Calculations on CuCoAlO₄ (P4₁) with r2SCAN+U yield a volume of the conventional unit cell of 262.4 Å³ and a number of atoms in the cell of 28.

Calculations on HfRh₆B₃ (P6₃mc) with r2SCAN meta-GGA yield a volume of the unit cell (Z = 2) of 244.6 Å³.